First-principles data

PtSeS (space group #156) by r²SCAN+rVV10 -> unit cell volume (3 atoms) 59.46 Å³
Ta2WZrSi4 (space group Pmm2) by PBE -> unit cell volume (8 atoms) 130.9 Å³
BiInAg₂Sn (space group #156) by PET-MAD-S 1.6 (machine-learned potential) -> unit cell volume 253.6 Å³, number of atoms in the cell 10
Mo₂Al₃ (space group #69) by PBEsol -> unit cell volume (20 atoms) 311.0 Å³
LuAl31Sb16P16 (space group C2) by HSEsol -> unit cell volume (Z = 2) 3113 Å³
LaNiRhAs2 (space group P4/nmm) by r2SCAN -> unit cell volume (Z = 2) 176.5 Å³, volume per atom 17.65 Å³
Ti2VC2 (space group C2/m) by PBEsol -> unit cell volume 224.9 Å³, number of formula units Z 4, volume per atom 11.24 Å³
Mn2Ir4HgGe (space group R-3m) by PBE -> unit cell volume (hexagonal axes) 360.6 Å³, number of atoms in the cell 24, volume per atom 15.03 Å³